Computed values

Task: estimate the r2SCAN result for K3LaBi2O6 (P-3m1).
Answer: electron mass (in the ab plane) 0.83 m_e and electron mass (along c) 1.6 m_e

Task: estimate the r2SCAN result for Sc2ZrAl5 (I4/mmm).
Answer: field gradient Vzz (Sc) -0.68 ×10²¹ V/m², field gradient's asymmetry (Sc) 0.00, quadrupole coupling size (Sc) 3.63 MHz, highest NQR line (Sc) 0.777 MHz, field gradient Vzz (Zr) -3.16 ×10²¹ V/m² and field gradient's asymmetry (Zr) 0.00

Task: estimate the PET-MAD-S 1.6 (machine-learned potential) result for Si3As4 (P-43m) (uniaxial strain ∥ [111]: -4.5%) (remark: without LO-TO splitting).
Answer: top optical phonon 446 cm-1

Q: What does r2SCAN+rVV10 give for double perovskite LuNaCs2Cl6?
A: The elastic constant (C11) is 51.9 GPa, the elastic constant (C12) is 12.0 GPa and the elastic constant (C44) is 12.4 GPa.